Calculated properties

At the DFT-HSE06 level, the O-Hf pair (O<sub>i</sub>–Hf<sub>Ga</sub>) in beta-Ga<sub>2</sub>O<sub>3</sub> (C2/m) shows a double donor level (+2/+1) above E<sub>v</sub> of 0.89 eV, a double donor level (+2/+1) below E<sub>c</sub> of 3.30 eV, a transition level (+1/-1) above E<sub>v</sub> of 2.43 eV and a transition level (+1/-1) below E<sub>c</sub> of 1.75 eV.
At the DD-RSH-CAM level, a vacant Te site in ordered Hg<sub>0.5</sub>Cd<sub>0.5</sub>Te (P-4m2) (remark: further charges may be stable) shows a transition level (+2/0) above E<sub>v</sub> of 0.64 eV and a transition level (+2/0) below E<sub>c</sub> of 0.32 eV.
According to DFT-HSE06, a vacant Ag site in AlGaAg<sub>2</sub>Se<sub>4</sub> (I-4) (Wyckoff 2c, x = 0, y = 0.5, z = 0.25) has an acceptor level (0/-1) above E<sub>v</sub> of 0.08 eV and an acceptor level (0/-1) below E<sub>c</sub> of 1.80 eV.
According to r2SCAN with HSE06 band edges, a vacant H site in PdRb<sub>3</sub>H<sub>5</sub> (P4/mbm) (2b site (0, 0, 0.5)) (remark: further charges may be stable) has a donor level (+1/0) above E<sub>v</sub> of 2.56 eV, a donor level (+1/0) below E<sub>c</sub> of 1.24 eV, an acceptor level (0/-1) above E<sub>v</sub> of 3.57 eV and an acceptor level (0/-1) below E<sub>c</sub> of 0.23 eV.
At the r2SCAN with HSE06 band edges level, a Sr atom occupying an Ag lattice site in ZnAgPS<sub>4</sub> (Pna2<sub>1</sub>) shows a transition level (+1/-1) above E<sub>v</sub> of 2.44 eV and a transition level (+1/-1) below E<sub>c</sub> of 0.96 eV.
According to r2SCAN with HSE06 band edges, a C atom occupying an As lattice site in Al<sub>3</sub>CuAs<sub>2</sub>Se<sub>2</sub> (P-4m2) has an acceptor level (0/-1) above E<sub>v</sub> of 0.14 eV and an acceptor level (0/-1) below E<sub>c</sub> of 1.89 eV.
At the PBE0 level, the vacancy-vacancy pair (Va<sub>Zr</sub>–Va<sub>O</sub>) in ordered Hf<sub>0.5</sub>Zr<sub>0.5</sub>O<sub>2</sub> (Pc) (ordered alloy phase) (remark: v_O–v_Zr(-6) may not be converged) shows a transition level (-4/-6) above E<sub>v</sub> of 5.92 eV.
According to DFT-HSE06, the Si-Au pair (Si<sub>i</sub>–Au<sub>Si</sub>) in diamond cubic Si (remark: Au_Si–Si_i(+1) has rearranged away from the named sites) has a transition level (+1/-1) above E<sub>v</sub> of 0.94 eV and a transition level (+1/-1) below E<sub>c</sub> of 0.20 eV.
According to PBE0, a vacant Hf site in polar orthorhombic HfO<sub>2</sub> (Pca2<sub>1</sub>) (remark: the host may rearrange around v_Hf(-1); v_Hf can rearrange into a lower defect) has a double acceptor level (-1/-2) above E<sub>v</sub> of 2.27 eV.
According to PBE0, the Ge-Ca pair (Ge<sub>Y</sub>–Ca<sub>Y</sub>) in bixbyite Y<sub>2</sub>O<sub>3</sub> (remark: some electrons of Ca_Y–Ge_Y(-3) may be the host's own) has a triple acceptor level (-2/-3) above E<sub>v</sub> of 5.72 eV.
At the r2SCAN+rVV10 with HSE06 band edges level, Mg on In's site in InGa2As3 (Cc) shows an acceptor level (0/-1) above E<sub>v</sub> of 0.02 eV and an acceptor level (0/-1) below E<sub>c</sub> of 0.99 eV.
At the r2SCAN with HSE06 band edges level, a Mg atom occupying a Ga lattice site in GaLu<sub>5</sub>S<sub>9</sub> (P-1) shows a transition level (+3/0) above E<sub>v</sub> of 0.32 eV, a transition level (+3/0) below E<sub>c</sub> of 2.43 eV, an acceptor level (0/-1) above E<sub>v</sub> of 0.64 eV and an acceptor level (0/-1) below E<sub>c</sub> of 2.12 eV.